Calculated properties

Formula & Symmetry & System & Method & a-axis lattice thermal conductivity of a single 100 nm grain [W/(m·K)] & b-axis lattice thermal conductivity of a single 100 nm grain [W/(m·K)] & Intragranular κ_lat along the c axis (grain size 100 nm) [W/(m·K)] \\
\hline
Sr6MgRu2O12 & C2/m & at 300 K & r²SCAN & 2.3 & 2.9 & 2.3 \\